Calculations on tetragonal Cs₂KMoBrCl₅ (I4mm) with DFT (LDA) yield a unit cell volume (20 atoms) of 572.6 Å³.
With SevenNet-l3i5+D3(BJ) (machine-learned potential), we obtain for rhombohedral Co₄SiGe₃ (R3) a unit cell volume (hexagonal axes) of 279.8 Å³ and a number of formula units Z of 3.